DFT results

compound	space group	theory	result
AgAuTe2	P3m1, #156	HSEsol+SOC	unit cell volume 115.3 Å³; number of atoms in the cell 4; volume per atom 28.81 Å³
LuCo9Ge2	I41/amd, #141	DFT-PBE	cell volume (48 atoms) 602.4 Å³